When orthorhombic O20Sn7Zr3 (space group Cmmm) is calculated with r2SCAN, the conventional cell volume is 742.2 Å³ and the number of formula units Z is 2. We ran SevenNet-0 (machine-learned potential) on monoclinic O4SiSn (space group P2) and found that its conventional cell volume is 297.6 Å³, its number of formula units Z is 3 and its volume per atom is 16.53 Å³.